First-principles data

PBEsol gives AgCu5 [P4/mmm, tetragonal] (at 10 GPa) a lowest optical phonon frequency at Γ (imaginary shown as negative) of 93.17 1/cm.